| Crystal | Symmetry | Method | Result |
|---|---|---|---|
| PtHf$_{3}$Si$_{4}$ | Pm, no. 6 | DFT-PBEsol | conventional cell volume 131.3 Å³; number of atoms in the cell 8 |
| Sc2RuB6 | P2/m | DFT-PBE | unit cell volume 174.6 Å³; number of formula units Z 2; volume per atom 9.700 Å³ |
| Ca$_{4}$Sr$_{4}$SiGe$_{3}$ | I4mm, no. 107 | SevenNet-l3i5 (machine-learned potential) | unit cell volume (24 atoms) 769.5 Å³; volume per atom 32.06 Å³ |
| antifluorite Li$_{2}$Se | - | rVV10 | cell volume (Z = 4) 217.7 Å³ |
| Zn4AlGaO7 | P63/mmc | DFT-r2SCAN | unit cell volume 286.3 Å³; number of atoms in the cell 26 |
| Rb2Au2Hg | Ibam | DFT-PBE | cell volume V (20 atoms) 805.2 Å³ |
| PbAlMn$_{2}$ | I4mm, no. 107 | PET-OMat-S (machine-learned potential) | unit-cell volume 138.0 Å³; number of atoms in the cell 8 |
| GaAlP$_{2}$ | P$\bar{4}$m2, no. 115 | DFT-PBEsol | unit cell volume 81.20 Å³; number of formula units Z 1 |
| AuClTe2 | No. 1 | rVV10 | cell volume 117.6 Å³; number of formula units Z 1 |
| BeRh$_{3}$Y | Pm$\bar{3}$m, no. 221 | DFT-r2SCAN | conventional cell volume (Z = 1) 75.45 Å³ |
| ZnCu | R$\bar{3}$m, no. 166 | MS2 | conventional cell volume (hexagonal axes, Z = 3) 73.46 Å³; volume per atom 12.24 Å³ |
| Ru$_{2}$ThGe$_{2}$ | I4/mmm, no. 139 | r2SCAN+rVV10 | volume of the unit cell (Z = 2) 180.6 Å³ |